- La₃Si [Pnma, #62]: r2SCAN meta-GGA log moment slope with log volume 3.32, hydrostatic bulk modulus 32.4 GPa